DFT results

Within r²SCAN+D3(BJ), Sr2SI2 [R-3m] is found to have a lowest zone-center optical phonon frequency (negative if imaginary) of 46.92 cm⁻¹.
Na3Ac3US8 [R-3m] was studied in r²SCAN+rVV10 shifted to the HSE06 gap, where its n(E ⊥ c) at 589 nm equals 2.18 and its refractive index for 589 nm light polarised parallel to the c-axis equals 2.01.
Ca6PtO8 [Fm-3m] (temp. 600 K) was studied in DFT (r2SCAN), where its 50% quantile of the κ_L-weighted phonon frequency distribution for a 100 nm grain size equals 96 cm⁻¹ and its 90% quantile of the κ_L-weighted phonon frequency distribution for a 100 nm grain size equals 274 cm⁻¹.
Ti2Si [I4/mcm] was studied in vdW-DF3-opt1, where its average volume per atom equals 15.2 Å3/atom.
Within r²SCAN+U, K2Cu2IrO6 [R-3m] is found to have an unscreened plasma energy of the conduction electrons of 2.07 eV, a lowest principal unscreened plasma frequency of 0.37 eV, a lowest plasmon frequency of 3.07 eV, a transparency window width above the plasmon energy of 0.65 eV, a quasi-static Q_LSPR (−ε_1/ε_2) at 633 nm of 0.24 and a solar absorptance of an opaque sample of 53 %.
Within r²SCAN+rVV10, the monoclinic HfZrO4(001) [ferroelectric hafnia (100)]/Cd2GeAs4(001) interface is found to have a work of separation W_sep of 0.616 J/m², a shortest nearest-neighbor distance across the interface of 2.39 Å and an interface dipole of 0.511 eV.
Within hybrid DFT (HSE06), Ti2Ru3Al [P4/mmm] (remark: without LO-TO splitting) is found to have a highest optical phonon frequency at Γ of 383 cm⁻¹.
CuCd2NpO6 [C2/m] was studied in r²SCAN+U, where its 3d-projected electron count per Cu site in the occupied bands equals 9.2, its DOS-weighted average of E − E_VBM over occupied Cu 3d states equals -3.55 eV, its 4d-projected electron count per Cd site in the occupied bands equals 9.9, its DOS-weighted average of E − E_VBM over occupied Cd 4d states equals -7.17 eV, its 6d-projected electron count per Np site in the occupied bands equals 1.7 and its DOS-weighted average of E − E_VBM over occupied Np 6d states equals -4.02 eV.
Within DFT (r2SCAN), SrRh3Al2 [P6/mmm] is found to have a formation energy of -0.78 eV/atom.
Within HISS, a neutral Zr vacancy defect in a sheet of ZrSHBr (periodic cell with 48 atoms) (remark: doubtful) is found to have an electron affinity of 4.69 eV.
Sr2AgIn5 [Cmcm] was studied in DFT (r2SCAN), where its CIELAB lightness L* equals 82, its CIELAB red-green coordinate a* equals 0.00, its CIELAB yellow-blue coordinate b* equals -1 and its chroma in the CIE L*a*b* colour space equals 1.
the β-Al0.75Ga1.25O3/β-Al0.25Ga1.75O3 interface, pseudomorphic on β-Al0.25Ga1.75O3(−201) was studied in a dielectric-dependent hybrid + SOC, where its conduction band lineup (β-Al0.25Ga1.75O3 measured from β-Al0.75Ga1.25O3) equals -0.407 eV, its theoretical E_g(β-Al0.75Ga1.25O3) equals 5.82 eV and its theoretical E_g(β-Al0.25Ga1.75O3) equals 5.31 eV.
Within r²SCAN+U, Ca3W2Si3O12 [Ia-3d] is found to have a formation energy of -2.94 eV/atom.
An atomically thin sheet of BiSb3Te6 [Pm] (1L) was studied in r²SCAN+D3(BJ), where its average nearest-neighbor distance equals 3.015 Å, its geometric thickness (center to center of the outermost atoms) equals 7.449 Å, its unit-cell edge length a equals 4.285 Å and its b lattice parameter equals 7.440 Å.
Within DFT (r2SCAN), LaCrS3 [Pnma] (temp. 600 K) is found to have a percentage ratio of third-order to harmonic forces under classical thermal sampling of 22, a four-phonon share of heat-carrying phonon scattering in per cent of 9 and an off-diagonal contribution to lattice thermal conductivity in percent of 10.
Within DFT (r2SCAN), Al2O3 [Cmc21] is found to have a bulk modulus B_0 of 93 GPa. Experimentally, Al2O3 (corundum, R-3c) has a bulk modulus of 257 GPa (298 K, isothermal, K' fixed at 4).
Within DFT (r2SCAN), Ba2InGaO5 [Cm] (+1% biaxial strain in (001), no Poisson relaxation) is found to have an electron effective mass m* of 0.34 m₀.
CsTl2ZnF5 [I4/mcm] was studied in DFT (r2SCAN), where its 5p-projected electron count per Cs site in the occupied bands equals 5.9, its DOS-weighted average of E − E_VBM over occupied Cs 5p states equals -6.14 eV, its 6s-projected electron count per Tl site in the occupied bands equals 1.8, its DOS-weighted average of E − E_VBM over occupied Tl 6s states equals -2.41 eV, its 6p-projected electron count per Tl site in the occupied bands equals 0.5 and its DOS-weighted average of E − E_VBM over occupied Tl 6p states equals -3.28 eV.
Within r²SCAN with HSE06 band edges, a vanadium vacancy defect in BaAg2MgV2O8 [P-3] (at the chemical potentials of the host's decomposition phases) is found to have a formation energy (charge 0, Fermi level at VBM) of 5.42 eV, a formation energy (charge -1, Fermi level at VBM) of 7.39 eV, a formation energy (charge -2, Fermi level at VBM) of 9.62 eV, a formation energy (charge -3, Fermi level at VBM) of 12.01 eV, a formation energy (charge -4, Fermi level at VBM) of 14.96 eV and a formation energy (charge -5, Fermi level at VBM) of 18.96 eV.
Mg on Hf's site next to Si on Hf's site in HfZrO4 [Pc] (an ordered alloy) was studied in hybrid DFT (HSE06) (remark: some electrons of Mg_Hf–Si_Hf(-4) may be the host's own; Mg_Hf–Si_Hf(-4) may not be converged), where its (4-/2-) transition level above the valence band equals 5.27 eV and its (4-/2-) transition level below the conduction band equals 0.31 eV.
TiZnBi [I4/mmm] was studied in DFT (r2SCAN) (remark: metallic, and in good metals electrons carry most of the heat), where its Pugh's ratio B/G equals 1.70, its speed of longitudinal sound waves equals 3.82 km s⁻¹, its transverse speed of sound equals 2.19 km s⁻¹, its mean sound speed equals 2.44 km s⁻¹, its Θ_D equals 265 K and its minimum lattice thermal conductivity κ_min equals 0.61 W/m-K.
CsLiNpO3 [Cmcm] was studied in DFT (r2SCAN), where its electron effective mass m* equals 3.70 m₀.
Within DFT-PBEsol, Bi substituting for W in NbW2MoCo8 [P-4m2] (1 in 4) is found to have a DOS within ~0.4 eV of E_F of 1.497 states/eV per atom, a DOS spin polarization near E_F of -4.35 % and a largest local magnetic moment (spin contribution) of 0.149 Bohr magnetons.
Within DFT (r2SCAN), BaCr2P2 [I4/mmm] is found to have an average Ba Bader charge of 1.34 e, an average Cr Bader charge of 0.83 e and an average P Bader charge of -1.50 e.
Within r²SCAN+rVV10, the AlP(100)/AlInAs2(001) [zincblende (100)] interface is found to have a shortest nearest-neighbor distance across the interface of 2.42 Å.
Within r²SCAN+rVV10, Ba2Pd2Bi [Immm] is found to have a magnitude of C_Q(Pd) of 206 MHz, a highest ν_NQR(Pd) of 61.3 MHz, a principal component of the electric field gradient at the bismuth site of -52.3 ×10²¹ V/m², a bismuth electric field gradient (EFG) asymmetry parameter of 0.51, a magnitude of C_Q(Bi) of 534 MHz and a highest ν_NQR(Bi) of 87.1 MHz.
Within r²SCAN+rVV10, Fddd InOF(101) on F-43m TaRuSb(110) is found to have a work of separation W_sep of 2.26 J/m², a shortest nearest-neighbor distance across the interface of 1.90 Å and an interface dipole of 0.70 eV.
The (40-1) surface of C4H5LiO2 [C2/c] (ending in H (out of H2C) over HC (out of H2C) and LiH2C2O) was studied in r²SCAN+rVV10, where its theoretical surface electronic gap equals 4.04 eV.
Within DFT (r2SCAN), KCd2GaO4 [I-42m] is found to have a ΔE_hull of 56 meV atom⁻¹, an energy of cohesion of 3.74 eV/atom and a volumetric mass density of 5.56 g/cm^3.
PtZn3 [I4/mmm] was studied in DFT (r2SCAN), where its DOS within ~0.2 eV of E_F equals 0.216 states/eV per atom, its mean Fermi speed equals 10.07 10⁵ m/s, its unscreened plasma energy averaged over polarisation directions equals 6.806 eV, its intraband plasma energy for polarisation parallel to the basal plane equals 7.452 eV, its c-axis Drude plasma frequency equals 5.284 eV and its ρ_0λ averaged over transport directions equals 11.60 10⁻¹⁶ Ω m².
Au on Zn's site in Cd2ZnS3 [Imm2] was studied in r²SCAN, against HSE06's band edges, where its defect acceptor level above the valence band edge equals 1.20 eV and its distance of the deepest charge transition level from the closer band edge equals 1.17 eV.
Within r²SCAN+U, RbLiPuCl6 [P-31c] is found to have a ΔE_hull of 1 meV atom⁻¹ and a volumetric mass density of 3.17 g/cm^3.